First-principles data

We ran DFT (r2SCAN) on Ba2Pt3 (space group Cmce) and found that its average Bader volume per Ba atom is 25.1 Å^3 and its average Bader volume per Pt atom is 25.3 Å^3.

We ran DFT (r2SCAN) on Sc7CCl12 (space group R3) and found that its average Bader volume per Sc atom is 10.8 Å^3, its average Bader volume per C atom is 18.9 Å^3 and its average Bader volume per Cl atom is 28.0 Å^3.

We ran DFT (r2SCAN) on Mo3MnB4 (space group Pm) and found that its average Bader volume per Mo atom is 12.6 Å^3, its average Bader volume per Mn atom is 9.5 Å^3 and its average Bader volume per B atom is 8.2 Å^3.

We ran DFT (r2SCAN) on Nb2WZn (space group #123) and found that its average Bader volume per Nb atom is 15.3 Å^3, its average Bader volume per W atom is 19.5 Å^3 and its average Bader volume per Zn atom is 15.8 Å^3.